Q: What does r2SCAN+rVV10 give for Fm-3m MgS(100) on Fd-3m MgSc2S4(110)?
A: The work of separation is 0.468 J/m², the shortest distance across is 2.55 Å and the interface dipole is -0.313 eV.